DFT results

1. Bi2O2S (P-3m1): r2SCAN+D4 net magnetic moment 0.00 μB per atom
2. AgInOCl2 (Pmmn): r2SCAN meta-GGA net magnetic moment 0.00 μB per atom
3. MoO2F2 (Fmm2): r2SCAN+rVV10 net magnetic moment 0.00 μB per atom
4. SmNiGe (Pnma): DFT (PBEsol) (remark: 4f moments left out) net magnetic moment 0.00 μB per atom
5. Bi2ZrO4Cl2 (P4/mmm): r2SCAN+rVV10 net magnetic moment 0.00 μB per atom
6. BaH2SI2 (Pnma): r2SCAN+rVV10 net magnetic moment 0.00 μB per atom
7. Li2CoP2 (P-4m2): r2SCAN meta-GGA (remark: the magnetic order is undecided) net magnetic moment 0.11 μB per atom
8. K3AuPo2 (R-3c): r2SCAN+rVV10 net magnetic moment 0.00 μB per atom
9. BaRuGe (Cmcm): r2SCAN meta-GGA net magnetic moment 0.00 μB per atom
10. Fe2ZnGa5 (Pnnm): r2SCAN meta-GGA (remark: the magnetic order is undecided) net magnetic moment 0.12 μB per atom
11. Zr5GaSb3 (P63/mcm): r2SCAN meta-GGA net magnetic moment 0.00 μB per atom
12. SrBiF6 (C222): r2SCAN meta-GGA net magnetic moment 0.00 μB per atom